Simulation summary

1. hexagonal SrRh₆As₄ [P6̄m2], compare: mixture: PBEsol against the same mixture relaxed again formation energy with respect to competing phases (PBEsol) -32 meV/atom